Crystal & Symmetry & Method & Result \\
\hline
MgHg2Be2S5 & Imm2 & PET-OMAD-S (machine-learned potential) & cell volume V (20 atoms) 395.9 Å³ \\
HfTiMoNi & P4mm & PET-OMat-S (machine-learned potential) & cell volume V 63.88 Å³; number of formula units Z 1 \\
LiSbO2 & P4/nmm & r2SCAN & cell volume V 105.3 Å³; number of atoms in the cell 8 \\
Zr6RhSe2 & P-62m & r2SCAN & cell volume V 179.5 Å³; number of atoms in the cell 9; volume per atom 19.95 Å³ \\
LiBiSi2O6 & R3 & PBEsol & cell volume V (hexagonal axes, 30 atoms) 273.8 Å³ \\
AgZr3Te6 & R-3 & r2SCAN+rVV10 & cell volume V (hexagonal axes) 868.5 Å³; number of formula units Z 3 \\
Ca4GeSb & C2/c & r2SCAN & cell volume V 756.2 Å³; number of atoms in the cell 24 \\
Ag2NiPO4 & Pmn21 & r2SCAN+U & cell volume V (Z = 2) 209.4 Å³ \\
ZrNbSi & P-62m & r2SCAN & cell volume V (9 atoms) 162.7 Å³ \\
Y2CoAl8 & P4/mmm & r2SCAN & cell volume V (11 atoms) 195.5 Å³ \\
Ti3SnO & Pm-3m & r2SCAN & cell volume V 74.45 Å³; number of atoms in the cell 5 \\
NbFePd4 & Cmmm & r2SCAN & cell volume V (12 atoms) 178.8 Å³ \\
double perovskite Cs2NaYbCl6 & - & PBEsol & cell volume V (Z = 4) 1183 Å³; volume per atom 29.58 Å³ \\
layered lithium cobaltate & - & SevenNet-0 (machine-learned potential) & cell volume V (hexagonal axes) 97.95 Å³; number of atoms in the cell 12 \\
Y8TeSeS6 & Immm & BEEF-vdW & cell volume V (32 atoms) 729.4 Å³; volume per atom 22.80 Å³ \\
Na6MgSn2 & C2/m & PBEsol & cell volume V 525.3 Å³; number of formula units Z 2 \\
gray antimony (Sb) & - & AM05 & cell volume V (hexagonal axes, 6 atoms) 180.9 Å³; volume per atom 30.15 Å³ \\
yttrium sesquisulfide & C2/m & r2SCAN & cell volume V 512.4 Å³; number of formula units Z 4 \\
Cu3AgIn5 & I-4m2 & r2SCAN & cell volume V 364.0 Å³; number of formula units Z 2 \\
Cd6S2SeTe3 & Cm & PBEsol & cell volume V (Z = 2) 715.3 Å³ \\
BaWTeO5F2 & P21/c & r2SCAN & cell volume V 610.8 Å³; number of atoms in the cell 40 \\
CdBeSe2 & I-42d & r2SCAN & cell volume V (Z = 4) 354.9 Å³; volume per atom 22.18 Å³ \\
Y5S7 & C2/m & r2SCAN & cell volume V 549.8 Å³; number of atoms in the cell 24 \\
In2C3N6 & C2/m & r2SCAN & cell volume V (22 atoms) 255.4 Å³; volume per atom 11.61 Å³ \\